DFT results

1. Sc₂Ti₂GaGe (P4/nmm), (2+2) SL: DFT (PBEsol) R at 589 nm 52.51 %, real part of the complex refractive index at 589 nm 3.149, 589 nm extinction coefficient 3.051, real part of the complex refractive index at 193 nm 1.883, 193 nm extinction coefficient 2.411
2. zinc-blende mercury telluride, Sb(Hg), 12.5% Sb-doped: DFT (PBEsol) R at 589 nm 37.73 %, real part of the complex refractive index at 589 nm 3.207, 589 nm extinction coefficient 1.703, real part of the complex refractive index at 193 nm 1.100, 193 nm extinction coefficient 1.931
3. NaAuF2 (P63/mmc): DFT (PBEsol) (remark: doubtful: two programs disagree under PBEsol) R at 589 nm 26.24 %, 589 nm extinction coefficient 0.818
4. MnP-type ruthenium monophosphide: DFT (PBEsol) R at 589 nm 44.61 %, real part of the complex refractive index at 589 nm 3.828, 589 nm extinction coefficient 2.082, real part of the complex refractive index at 193 nm 2.438, 193 nm extinction coefficient 2.584
5. CuAu-ordered copper gallium telluride: WC R at 589 nm 32.80 %, real part of the complex refractive index at 589 nm 3.393, 589 nm extinction coefficient 0.948, real part of the complex refractive index at 193 nm 1.323, 193 nm extinction coefficient 2.369; vs experiment: CuGaTe2 (chalcopyrite, I-42d): refractive index = 3.3
6. AuSbAs (P213), at 2 GPa: N12 R at 589 nm 64.54 %, real part of the complex refractive index at 589 nm 3.555, 589 nm extinction coefficient 4.399, real part of the complex refractive index at 193 nm 1.110, 193 nm extinction coefficient 2.052
7. cadmium orthogermanate (I4/mmm): r2SCAN meta-GGA R at 589 nm 16.12 %, real part of the complex refractive index at 589 nm 2.340, 589 nm extinction coefficient 0.061, real part of the complex refractive index at 193 nm 2.110, 193 nm extinction coefficient 0.503
8. CuAl2-type Ta₂Ni: r2SCAN meta-GGA R at 589 nm 59.42 %, real part of the complex refractive index at 589 nm 3.262, real part of the complex refractive index at 193 nm 1.611
9. cobalt monoboride (Pnma), under biaxial strain of +1.5% in the (100) plane: DFT (PBEsol) R at 589 nm 61.15 %, real part of the complex refractive index at 589 nm 2.766, real part of the complex refractive index at 193 nm 2.087
10. HfZr3O8 (I-42m): HSE06+BSE R at 589 nm 15.59 %, real part of the complex refractive index at 589 nm 2.305